DFT results

orthorhombic AgTaO3 (Cmcm) | r2SCAN with spin–orbit coupling | magnitude of the valence-band spin splitting 0.00 meV | spin-splitting coefficient αVB 0.00 eV Å | spin splitting of the conduction band 0.00 meV | spin-splitting coefficient α for conduction electrons 0.00 eV Å
cubic BAs (F-43m) | HSE06 | calculated lowest direct bandgap 4.124 eV; vs expt.: smallest direct gap 4.12 eV (298 K, ellipsometry)
CaGeO3 (R-3) | r2SCAN | avg. Bader charge (Ca) 1.59 e | avg. Bader charge (Ge) 2.50 e | avg. Bader charge (O) -1.36 e
tetragonal LaYO2Te (I4mm) | PBEsol | K0 79 GPa
cubic Y3ScGa4O12 (Ia-3) | r2SCAN | magnetization M 0.0 μB/atom
K2Sn(NH2)6 (R-3), H vacancy, site 18f at 0.04 0.76 0.3 | r2SCAN with HSE06 band edges | trap level Et − Ev (0/1+) 1.82 eV | trap depth Ec − Et (0/1+) 2.01 eV | trap level Et − Ev (1-/0) 2.72 eV | trap depth Ec − Et (1-/0) 1.12 eV
PbSe2 (Pa-3) | r2SCAN+rVV10 | mean Pb on-site force constant 56 N/m | mean Se on-site force constant 88 N/m
monoclinic Ni2FeSe4 (C2/m) | r2SCAN | main component Vzz of the EFG tensor at Ni 0.91 ×10²¹ V/m² | asymmetry parameter η of the Ni EFG tensor 0.44 | size of the Ni NMR quadrupolar coupling CQ 3.56 MHz | highest ν_NQR(Ni) 1.84 MHz | main component Vzz of the EFG tensor at Fe -3.53 ×10²¹ V/m² | asymmetry parameter η of the Fe EFG tensor 0.40